{"formula": "half-Heusler ZrIrAs", "xc": "r2SCAN+rVV10", "electron effective mass [electron masses]": 0.15}
{"formula": "SrCu", "sg": "Cmcm", "xc": "PBEsol", "density [g/cm³]": 4.65, "states at Fermi level [per eV per atom]": 0.57}
{"formula": "CuAu-ordered Ga0.5Al0.5N", "sg": "P-4m2, no. 115", "xc": "PBEsol", "lattice constant a [Å]": 3.143, "lattice constant c [Å]": 4.425, "density [g/cm³]": 4.738, "mean distance to the nearest neighbour [Å]": 1.909}
{"formula": "Ba2CuSbF2", "sg": "P6_3/mmc, no. 194", "xc": "r2SCAN", "density [g/cm³]": 5.59, "energy above competing phases [meV/atom]": 45, "cohesive energy [eV/atom]": 4.51}
{"formula": "hcp ruthenium metal", "sg": "P6_3/mmc, no. 194", "case": "at 3 GPa", "xc": "PBEsol", "elastic constant C13 [GPa]": 202.5, "elastic constant C33 [GPa]": 727.1, "elastic constant C44 [GPa]": 211.7, "Poisson's ratio (Hill average)": 0.248, "longitudinal speed of sound in a polycrystal [km/s]": 7.192, "transverse speed of sound in a polycrystal [km/s]": 4.165, "expt.": "Ru (P63/mmc) at ambient pressure: transverse speed of sound = 3668 m/s (polycrystal, 293 K); Ru (hcp, P63/mmc) at ambient pressure: C13 = 168.2 GPa, C44 = 181 GPa (300 K), Poisson's ratio = 0.25 (298 K, annealed), longitudinal speed of sound = 6.53 km/s (293 K); Ru (hexagonal, P63/mmc) at ambient pressure: C33 = 640.5 GPa (single crystal, 293 K, ultrasonic)"}
{"formula": "InAl3As4", "sg": "R3m", "xc": "PBEsol", "transverse speed of sound in a polycrystal [km/s]": 2.885, "elastic Debye temperature [K]": 330.9}
{"formula": "brucite-type H2CdO2", "case": "+2% isotropic strain within the (0001) plane", "xc": "PBE+D3(BJ)", "remark": "doubtful", "shortest distance from O to its first shell of neighbours [Å]": 0.969, "longest distance from O to its first shell of neighbours [Å]": 0.969}
{"formula": "Li3Ni2CoO6", "sg": "C2, no. 5", "xc": "r2SCAN", "formation energy [eV per atom]": -1.62}